First-principles data

When W4CuAgGa2 in Pm (+1.5% biaxial strain in the (001) plane) is calculated with r2SCAN+SOC, the density of states within about 0.2 eV of the Fermi energy is 0.421 states/eV per atom.
We ran r2SCAN+SOC on electrons in ThFe4P12 in Im-3 (remark: The undoped crystal's own electrons and holes change the coefficient by 10 μV/K or more up to 10¹⁸ per cm³ at 600 K and up to 10¹⁹ at 900 K, and the second set's often at heavier doping and lower temperature too. Those values, of which some even have their sign reversed, hang on the gap, and on giving electrons and holes the same relaxation time. r2SCAN usually makes a gap too narrow. HSE06 gives these bands a gap of 1.05 eV) and found that its thermopower at 900 K for a doping level of 1e+18 cm⁻³ is 92 uV/K, its thermopower at 900 K for a doping level of 1e+19 cm⁻³ is -524 uV/K, its thermopower at 900 K for a doping level of 1e+20 cm⁻³ is -412 uV/K and its thermopower at 900 K for a doping level of 1e+21 cm⁻³ is -216 uV/K.
When PbIn2O5 in Cmcm is calculated with r2SCAN, the electron m* (∥ c) is 0.16 m_0, the electron effective mass along the b axis is 0.21 m_0 and the electron effective mass m_e* along the a direction is 0.23 m_0.
We ran r2SCAN on skutterudite-type nickel triphosphide (spin-orbit: if heavy) and found that its ρ(300 K) for 8 nm × 8 nm wire (r2SCAN, SOC-corrected where applicable) is 87.1 μΩ-cm.
When AsCl3F2Rb2 in P-1 is calculated with r2SCAN+rVV10, the average Bader volume per Rb atom is 26.3 Å³, the average Bader volume per As atom is 13.7 Å³, the average Bader volume per Cl atom is 31.4 Å³ and the average Bader volume per F atom is 15.8 Å³.
When Ag2HgS2Se2Sn in Fmm2 is calculated with HSE06, the theoretical minimum direct band gap is 0.59 eV, the theoretical band gap including spin-orbit coupling is 0.57 eV and the theoretical min. direct gap (incl. SOC) is 0.57 eV.
When the (1 0 0) face of Co2Fe3Mn in Cmmm (7.9 Å thin film) is calculated with HSE06, the magnetic moment is 2.82 μB per atom.
We ran PBEsol on Zn2Mg3Te5 in I-4m2 and found that its volume per atom is 31.1 A^3/atom.
When substitutional Ni on the La site (Ni_La) in glassy O-La (40 at.% La, balance O) (site-averaged, E_F at VBM, μ from fcc Ni and dhcp La) is calculated with r2SCAN (remark: the same calculation in HSE06 failed its lab check; a learned potential made the glass), the formation energy of the defect with charge +1 is 6.51 eV, the formation energy of the defect with charge 0 is 6.88 eV, the formation energy of the defect with charge -1 is 8.09 eV and the formation energy of the defect with charge -2 is 10.67 eV.
We ran r2SCAN+SOC on C5H13KN2O9P2 in P-1 and found that its valence-band spin splitting Δ_v is 0.00 meV, its coefficient α of the SOC-induced valence-band spin splitting is 0.00 eV Å, its energy separation of the spin-split conduction bands is 0.00 meV and its spin-splitting coefficient α_CB is 0.00 eV Å.
We ran r2SCAN on Ca2Al2O5 in Ima2 and found that its Kurtz–Perry effective second-harmonic generation coefficient d_KP is 0.21 pm/V, its maximum SHG coefficient d for parallel pump and harmonic polarizations is 0.41 pm/V and its Miller δ is 0.020 pm/V.
We ran r2SCAN+DMFT at 600 K with a fixed double counting, paramagnetic on LaMn2P2 in I4/mmm (double counting: fixed, kelvin: 600) and found that its band gap of the paramagnetic state from DMFT is 0.0 eV and its largest unscreened (instantaneous) local moment along one axis within DMFT is 2.90 Bohr magnetons.